First-principles data

Q: What does r²SCAN+D3(BJ) give for the barium strontium oxide BaSrO4 in Cmmm, No. 65?
A: The volume of the unit cell is 182.3 Å³ and the number of formula units Z is 2.

Q: What does optB86b-vdW give for β-GaS in P63/mmc?
A: The volume of the unit cell (Z = 4) is 175.0 Å³.

Task: estimate the r²SCAN result for Fr2NaSbF6 in Fm-3m, No. 225.
Answer: volume of the unit cell 775.6 Å³, number of formula units Z 4 and volume per atom 19.39 Å³

Task: estimate the r²SCAN result for KTl2YF6 in Fm-3m.
Answer: volume of the unit cell 799.2 Å³ and number of formula units Z 4

Q: What does r²SCAN give for Rb5AgC2O6F2 in Pm, No. 6?
A: The volume of the unit cell (16 atoms) is 290.0 Å³.

Q: What does r²SCAN give for the rubidium rhodium fluoride Rb2RhF8 in C2/m, No. 12?
A: The volume of the unit cell (22 atoms) is 441.1 Å³.

Task: estimate the WC result for SiGe in P-6m2, No. 187.
Answer: volume of the unit cell 170.4 Å³ and number of atoms in the cell 8

Task: estimate the rev-vdW-DF2 result for Zr4C3N in Pm-3m, No. 221.
Answer: volume of the unit cell 102.8 Å³, number of atoms in the cell 8 and volume per atom 12.85 Å³

Task: estimate the r²SCAN result for ScNbSi in P4/nmm.
Answer: volume of the unit cell (6 atoms) 111.8 Å³ and volume per atom 18.63 Å³

Q: What does r²SCAN+D3(BJ) give for Al2Ga4Te3S3 in Cm?
A: The volume of the unit cell is 612.5 Å³ and the number of formula units Z is 2.

Q: What does GGA-PBE give for ScGa3O6 in Cm?
A: The volume of the unit cell (Z = 2) is 221.7 Å³.

Q: What does r²SCAN+rVV10 give for the nickel niobium phosphide NiNbP2 in P6_3/mmc, No. 194?
A: The volume of the unit cell (8 atoms) is 111.5 Å³.